Co replacing Cu (Co_Cu) in Cu2 Hg1 S1 Si1 Te3 (Cm, No. 8) (defect formation energy minimized over growth conditions) was studied in r2SCAN+rVV10 with HSE06 band edges (remark: further charges may be stable), where its formation energy (E_F = E_g/2) equals 1.16 eV.
Within r2SCAN+rVV10, CaBi5 (Cmmm) is found to have a formation energy per atom of -0.22 eV per atom.
Cd2 Se1 Te5 Zn4 (P3m1, No. 156) was studied in hybrid DFT (HSE06), where its volume per atom equals 30.0 Å^3/atom.
Within r2SCAN+U, the (110) facet of Ca2 Mn1 O8 Ta2 (C2/c, No. 15) (CaO-terminated, with O beneath) is found to have a displacement of surface oxygen atoms away from the middle of the slab of 0.17 Å and a displacement of surface calcium atoms away from the middle of the slab of 0.03 Å.
Within DFT (r2SCAN), Ni1 Pt6 Sn1 (P4/mmm, No. 123) is found to have an EFG tensor eigenvalue V_zz for Ni of 2.55 ×10²¹ V/m², a (V_xx − V_yy)/V_zz at the Ni site of 0.51, a Ni quadrupolar coupling constant C_Q (absolute value) of 10.0 MHz, a highest ν_NQR(Ni) of 5.21 MHz, an EFG tensor eigenvalue V_zz for Sn of -2.26 ×10²¹ V/m² and a (V_xx − V_yy)/V_zz at the Sn site of 0.23.
Within DFT (r2SCAN), Ir1 Sc1 Zn2 (Pmmn, No. 59) is found to have a Sc 3d orbital occupancy per atom of 2.2, a centre of gravity of the occupied Sc 3d states with respect to the Fermi energy of -2.47 eV, an Ir 5d orbital occupancy per atom of 8.4, a centre of gravity of the occupied Ir 5d states with respect to the Fermi energy of -2.63 eV, a Zn 3d orbital occupancy per atom of 9.9 and a centre of gravity of the occupied Zn 3d states with respect to the Fermi energy of -7.47 eV.
In3 Mg1 Ti2 (P4/mmm, No. 123) was studied in DFT (r2SCAN), where its interband part of Im ε(ω) at a photon energy of 3 eV equals 18 and its interband part of Im ε(ω) at a photon energy of 5 eV equals 9.2.
Within DFT (r2SCAN), Al4 Gd2 Ge2 Ir1 (I4/mmm, No. 139) is found to have a plasma frequency of 2.73 eV, a Fermi-surface rms average of v_F of 5.08 ×10⁵ m/s, a ρλ of 35.3 ×10⁻¹⁶ Ω m², a plasma frequency along the direction where it is lowest of 1.50 eV, an ω_p,max of 3.17 eV and a ρλ product along the best axis of 26.0 ×10⁻¹⁶ Ω m².
Within DFT (r2SCAN), K2 Mg5 Pb3 (I4/mmm, No. 139) is found to have a Fermi-level DOS projected onto Pb 6s orbitals (per eV per Pb atom) of 0.011 and a Fermi-level DOS projected onto Pb 6p orbitals (per eV per Pb atom) of 0.82.
Within r2SCAN+rVV10, amorphous SiTiAlOx (Si:Ti:Al = 72:16:12) (remark: a learned potential made the glass) is found to have a density d of 2.49 g/cc.
Within DFT (r2SCAN), As1 Cu2 Ge2 P3 (C2, No. 5) (for T = 300 K) is found to have a median MFP of heat-carrying phonons of 150 nm, a κ-weighted median phonon speed of 2.6 km/s and a median relaxation time of heat-carrying phonons of 52 ps.
Cd1 Hg2 Te4 Zn1 (P-4m2, No. 115) was studied in DFT-LDA, where its min. optical phonon freq. at Γ (imag. as negative) equals 25.17 cm^-1.
The Ru vacancy (V_Ru) in orthorhombic Ru2Si3 (4c position, (x, y, z) = (0, 0.04, 0.25), growth chemical potentials minimizing the defect's E_form) was studied in r2SCAN with HSE06 band edges (remark: further charges may be stable), where its formation energy (E_F = E_g/2) equals 2.19 eV.
Within DFT (r2SCAN), Ca2Mg3Pt2Sn (Cm) is found to have a C_abs/V of a small sphere in water (400–700 nm) of 25 μm²/μm³ and a C_abs/V of a small sphere in water (700–1350 nm) of 5.8 μm²/μm³.
Cl replacing O (Cl_O) in Au2 O4 Sr1 (I41/a, No. 88) (equilibrated with the crystal's decomposition phases) was studied in r2SCAN with HSE06 band edges, where its charge-state +1 formation energy (E_F at the VB maximum) equals 0.90 eV, its charge-state 0 formation energy (E_F at the VB maximum) equals 3.26 eV and its charge-state -1 formation energy (E_F at the VB maximum) equals 5.98 eV.
Within DFT (r2SCAN), Mg3 O6 W1 (R-3, No. 148) is found to have an ω_max of 864 cm^-1, an average phonon frequency of 386 cm^-1, a θ_D (from mean phonon frequency) of 740 K, a widest phononic band gap of 53 cm^-1, a zero-point energy of 71.7 meV/atom and a constant-volume specific heat capacity at 298 K of 0.525 J/g·K.
beta-K2CO3 was studied in r2SCAN with HSE06 band edges (remark: only lower bounds), where its n-type doping limit below the CBM equals 0.81 eV.
Within r2SCAN+U, F8 Mn2 Na1 V1 (Cmmm, No. 65) is found to have an effective hole mass parallel to a of 35 m₀.
The O vacancy (V_O) in sillenite Bi12SiO20 (8c position, (x, y, z) = (0.41, 0.41, 0.41), growth chemical potentials minimizing the defect's E_form) was studied in r2SCAN with HSE06 band edges, where its formation energy (E_F = E_g/2) equals 0.33 eV.
Ga3 Mn5 (Cmmm, No. 65) was studied in DFT (r2SCAN), where its largest magnetic moment from the spin density integrated over an atomic sphere equals 3.54 μB.
Within r2SCAN+U, Co1 Cu1 O4 Pd1 (Imma, No. 74) is found to have a calculated electronic band gap of 0.43 eV.
an a-Sc2O3/GaP stack was studied in dielectric-dependent PBE0 (remark: a learned potential made the glass; this method failed its lab check), where its calculated energy gap of the insulator equals 5.777 eV.
Pmn21 Cu2CdGeS4(110) on top of I-42d AgAlSe2(103) was studied in r2SCAN+rVV10, where its ideal work of separation equals 0.38 J/m², its minimum atom–atom distance between film and substrate equals 2.36 Å and its potential step due to the interface dipole equals -0.59 eV.
Bi1 In1 Mn1 O5 (Pbam, No. 55) was studied in r2SCAN+U, where its rigidity modulus equals 57 GPa and its modulus of elasticity in tension equals 150 GPa.
Cu1 Pd7 Sb2 (I4/mmm, No. 139) was studied in DFT (r2SCAN), where its volume per atom equals 17.2 Å^3/atom.
Within DFT (r2SCAN), Al3 Au1 Mg2 (R-3m, No. 166) is found to have a formation energy per atom of -0.21 eV per atom.
a largely disordered PbTi gate on a-ZrO2, interfacial oxygen 7 nm⁻² was studied in DFT (r2SCAN) (remark: a learned potential made the glass), where its vacuum work function of the separated metal slab equals 4.646 eV.
YO2 (P-1) was studied in DFT (r2SCAN), where its energy above the hull (EAH) equals 72 meV/atom, its energy of cohesion equals 6.43 eV per atom and its ρ_calc equals 4.95 g/cc.
Within r2SCAN+rVV10, C16H40As2N2Se6 (P-1, No. 2) is found to have a volume per atom of 10.5 Å^3/atom.
Within hybrid DFT (HSE06), K2 Na2 Po1 Te1 (P4/nmm, No. 129) is found to have a formation energy per atom of -1.06 eV per atom.
SrSe2O5 (P-1) was studied in hybrid DFT (HSE06), where its electronic part of the relative permittivity (ε_el) equals 3.04, its refractive index n equals 1.74, its birefringence equals 0.101, its below-bandgap Fresnel reflectance equals 0.074 and its electronic polarizability equals 12.4 Å³ per formula unit.
Within DFT (r2SCAN), Ag1 O5 Se1 Ta1 (Pbcm, No. 57) is found to have an EFG tensor eigenvalue V_zz for Se of -34.9 ×10²¹ V/m² and a (V_xx − V_yy)/V_zz at the Se site of 0.14.